DFT results

PET-OMAD-S+D3(BJ) (machine-learned potential) gives Sc2CaS4 [Fd-3m] a cell volume V (Z = 8) of 1259 Å³.
DFT-r2SCAN gives orthorhombic BeB2 [#63] a volume of the conventional unit cell of 92.16 Å³, a number of atoms in the cell of 12 and a volume per atom of 7.680 Å³.
r²SCAN+D3(BJ) gives tetragonal ZnPt4 [#87] a volume of the conventional unit cell of 147.4 Å³ and a number of atoms in the cell of 10.
MACE-MPA-0 (machine-learned potential) predicts that tetragonal BiGa [#129] has a unit cell volume of 111.6 Å³, a number of atoms in the cell of 4 and a volume per atom of 27.91 Å³.
r²SCAN+U predicts that triclinic VCuF4 [#1] has a cell volume V of 889.2 Å³ and a number of formula units Z of 12.
DFT-r2SCAN predicts that tetragonal MoNb2MgH4 [#123] has a unit-cell volume (Z = 1) of 82.80 Å³.
PET-OMAD-S (machine-learned potential) gives rhombohedral AlLiPI [#160] a unit cell volume (hexagonal axes) of 304.2 Å³ and a number of atoms in the cell of 12.
MACE-MPA-0+D3(BJ) (machine-learned potential) predicts that GeSiO4 [Cmmm] has a unit-cell volume (12 atoms) of 104.7 Å³.
DFT (LDA) predicts that orthorhombic Al2GaB2Sb5 [#44] has a conventional cell volume of 470.8 Å³ and a number of formula units Z of 2.
r²SCAN+U gives triclinic Mn3Li8Ge4O15 [#1] a unit cell volume of 335.7 Å³ and a number of atoms in the cell of 30.
r²SCAN+rVV10 gives SrBiS2F [P4/nmm] a volume of the unit cell (Z = 2) of 225.8 Å³.
WC predicts that cubic SnPbBa2O6 [#225] has a cell volume of 610.4 Å³ and a number of formula units Z of 4.
DFT-PBEsol gives Sc4Ru2PdGa [R-3m] a unit cell volume (hexagonal axes, Z = 3) of 401.3 Å³ and a volume per atom of 16.72 Å³.
r²SCAN+D4 gives monoclinic ZrSe3 [#11] a volume of the conventional unit cell (Z = 2) of 194.9 Å³.
PBE+U gives Cr2SO6 [P42/mnm] a conventional cell volume (Z = 2) of 168.1 Å³ and a volume per atom of 9.340 Å³.
r²SCAN+U+rVV10 gives monoclinic VMgCsCl6 [#5] a unit cell volume (18 atoms) of 539.3 Å³.